Simulation summary

1. Rb₄P₃ (rubidium phosphide) (space group Cmcm): r2SCAN+rVV10 energy above hull 1 meV/atom, cohesive energy 2.50 eV/atom, density 3.15 g/cm³
2. CuNbF₆ (copper niobium fluoride) (space group R3̄): r²SCAN energy above hull 24 meV/atom, cohesive energy 4.77 eV/atom, density 4.10 g/cm³
3. Tl₂PbCu₂Br₆ (thallium lead copper bromide) (space group C2/m): r2SCAN+rVV10 energy above hull 81 meV/atom, cohesive energy 2.96 eV/atom, density 5.83 g/cm³, formation energy with spin-orbit coupling -0.636 eV/atom
4. InGa₂PaBr₈ (indium gallium protactinium bromide) (space group P2/m): r2SCAN+rVV10 energy above hull 112 meV/atom, cohesive energy 3.33 eV/atom, density 4.27 g/cm³, formation energy with spin-orbit coupling -1.046 eV/atom
5. KGe₂V₃O₉ (space group P6₃/mmc): r2SCAN+U energy above hull 0.0 meV/atom, density 3.90 g/cm³
6. BaLa₂Fe₂O₇ (barium lanthanum iron oxide) (space group I4/mmm): r2SCAN+U energy above hull 0.0 meV/atom, density 6.57 g/cm³
7. CuCo3(PO4)4 (space group Pm): r2SCAN+U energy above hull 96 meV/atom, density 3.79 g/cm³
8. Ba₄OSe₃ (space group Pmm2): r2SCAN+rVV10 energy above hull 119 meV/atom, cohesive energy 4.87 eV/atom, density 5.06 g/cm³
9. RbAtCl4 (space group I4/mcm): r2SCAN+rVV10 energy above hull 0.0 meV/atom, density 3.56 g/cm³, formation energy with spin-orbit coupling -1.205 eV/atom
10. C₁₃H₉I₄N (space group P1̄): r2SCAN+rVV10 energy above hull 192 meV/atom, cohesive energy 4.87 eV/atom, density 2.90 g/cm³, formation energy with spin-orbit coupling 0.020 eV/atom
11. Cs₂Ag₃Br₅ (cesium silver bromide) (space group C2/m): r2SCAN+rVV10 energy above hull 8 meV/atom, cohesive energy 2.93 eV/atom, density 5.20 g/cm³
12. Ba₂IClF₂ (space group P4mm): r2SCAN+rVV10 energy above hull 25 meV/atom, cohesive energy 4.95 eV/atom, density 4.95 g/cm³, formation energy with spin-orbit coupling -3.443 eV/atom
13. C₁₂H₃₄N₂Nd₂O₂₆P₄ (space group P1̄): r2SCAN+rVV10 (remark: 4f levels left out) energy above hull 138 meV/atom, density 2.28 g/cm³
14. GdCrCl₆ (gadolinium chromium chloride) (space group C2): r2SCAN+U+rVV10 energy above hull 52 meV/atom, density 3.35 g/cm³
15. C₇H₆ClNO₃S (space group P2₁/c): r2SCAN+rVV10 energy above hull 473 meV/atom, cohesive energy 4.65 eV/atom, density 1.74 g/cm³
16. CuGaP₂Cl₄ (space group Ccce): r2SCAN+rVV10 energy above hull 9 meV/atom, cohesive energy 3.32 eV/atom, density 2.88 g/cm³
17. C₆H₁₀HgO₂ (space group P2₁/c): r2SCAN+rVV10 energy above hull 182 meV/atom, cohesive energy 4.26 eV/atom, density 2.93 g/cm³, formation energy with spin-orbit coupling -0.258 eV/atom
18. VOF₂ (space group Cc): r2SCAN+U energy above hull 30 meV/atom, density 3.46 g/cm³ [measured: VOF2 (phase not stated): density 3.396 g/cm³ (293 K, pycnometry)]
19. ScSbTe₃ (space group Pnma): r2SCAN+rVV10 energy above hull 21 meV/atom, cohesive energy 3.67 eV/atom, density 5.62 g/cm³, formation energy with spin-orbit coupling -0.755 eV/atom
20. Y₄Al₂O₉ (yttrium aluminum oxide) (space group P2₁/c): r²SCAN energy above hull 22 meV/atom, cohesive energy 6.98 eV/atom, density 4.55 g/cm³ [measured: density 4.497 g/cm³ (ceramic, 99.5% dense, spark plasma sintered at 1800 C, Archimedes)]
21. SrCuSbS₃ (space group P2₁/m): r²SCAN energy above hull 85 meV/atom, cohesive energy 3.82 eV/atom, density 4.46 g/cm³, formation energy with spin-orbit coupling -0.961 eV/atom
22. Cs₃MgMn₂Cl₉ (cesium magnesium manganese chloride) (space group R3m): r2SCAN+U+rVV10 energy above hull 2 meV/atom, density 3.47 g/cm³
23. SrSi(PO4)2 (space group C2/m): r²SCAN energy above hull 0.0 meV/atom, cohesive energy 5.81 eV/atom, density 3.62 g/cm³
24. CsRbPuO₃ (cesium rubidium plutonium oxide) (space group C2/c): r²SCAN energy above hull 67 meV/atom, cohesive energy 4.58 eV/atom, density 5.83 g/cm³, formation energy with spin-orbit coupling -2.412 eV/atom
25. SrCeInBr₆ (strontium cerium indium bromide) (space group P3̄1c): r2SCAN+U energy above hull 38 meV/atom, density 3.80 g/cm³
26. In₂VO₅ (indium vanadium oxide) (space group Cmcm): r2SCAN+U energy above hull 92 meV/atom, density 5.69 g/cm³ [measured: In2VO5 (Pnma): density 6.52 g/cm³ (single crystal, measured density)]
27. AgScS₂ (silver scandium sulfide) (space group P3̄m1): r²SCAN energy above hull 0.0 meV/atom, cohesive energy 4.63 eV/atom, density 4.68 g/cm³
28. NaAl(CO₃)(OH)₂ (space group Imma): r²SCAN energy above hull 0.0 meV/atom, cohesive energy 5.09 eV/atom, density 2.45 g/cm³ [measured: density 2.4 g/cm³ (dawsonite)]
29. Rb2PbPdF6 (space group Fm-3m): r²SCAN energy above hull 52 meV/atom, cohesive energy 3.75 eV/atom, density 5.28 g/cm³, formation energy with spin-orbit coupling -2.344 eV/atom
30. Nb₃Sb₂Te₅ (space group I4̄3m): r²SCAN energy above hull 6 meV/atom, cohesive energy 4.04 eV/atom, density 7.96 g/cm³, formation energy with spin-orbit coupling -0.456 eV/atom
31. Li₂AtBr (space group P3m1): r2SCAN+rVV10 energy above hull 34 meV/atom, density 4.24 g/cm³, formation energy with spin-orbit coupling -1.345 eV/atom
32. SrLaTiO₄ (strontium lanthanum titanium oxide) (space group Aem2): r2SCAN+U energy above hull 18 meV/atom, density 5.72 g/cm³